DFT results

Task: estimate the PET-OMat-S+D3(BJ) (machine-learned potential) result for monoclinic HfK2Cl2I4 (C2/m).
Answer: enthalpy of formation -1.75 eV per atom

Task: estimate the r²SCAN result for rhombohedral Sc3S2 (R-3m).
Answer: enthalpy of formation -1.72 eV per atom